Simulation summary

At the r²SCAN level, ZrAl3-type Pd3In (I4/mmm, tetragonal) (-1% axial strain in the [001] direction) shows a lowest optical phonon frequency at Γ (imaginary shown as negative) of 102.5 cm-1. At the r²SCAN level, LaAuAl (Imm2, orthorhombic) shows an intraband plasma frequency of 2.98 eV, a root mean square (RMS) electron velocity on the Fermi surface of 4.00 ×10⁵ m/s, a bulk resistivity × electron mean free path of 24.3 ×10⁻¹⁶ Ω m², a ħω_p,min of 2.68 eV, a largest intraband plasma frequency of 3.21 eV and a ρ_0λ along the best axis of 23.3 ×10⁻¹⁶ Ω m². At the r²SCAN level, Zn3MoN4 (Pmn2_1, orthorhombic) shows an elastic modulus c44 of 57.3 GPa, an elastic modulus c55 of 58.8 GPa and an elastic modulus c66 of 61.6 GPa. According to r²SCAN with HSE06 band edges, a vacant O site in monoclinic aluminium niobate (lattice site 4i, frac. coords [0.37, 0, 0.81]) has a ZPL energy for hole capture by the +1 charge state of 3.25 eV, a reorganization energy for hole capture by the q = +1 defect of 0.93 eV, an average phonon energy for hole capture in charge state +1 of 86 meV, a Huang–Rhys factor (lower bound) for hole capture in the +1 charge state of 10.8, a classical activation energy for non-radiative capture of a hole by the defect with charge +1 of 1.46 eV and an E_em (radiative h⁺ capture, initial charge +1) of 2.32 eV.